First-principles data

HSE gives YWN3 [C2/c, No. 15] a calculated least direct gap of 3.55 eV, a calculated band gap with spin-orbit coupling of 3.37 eV and a calculated least direct gap with spin-orbit coupling of 3.52 eV.
GW (G₀W₀@r²SCAN) predicts that ordered Hg0.5Cd0.5S [Pmn21, No. 31] has a calculated least direct gap of 1.27 eV, a quasiparticle weight at valence top of 0.75, a quasiparticle weight at conduction bottom of 0.79, a calculated band gap with spin-orbit coupling of 1.26 eV and a calculated least direct gap with spin-orbit coupling of 1.26 eV.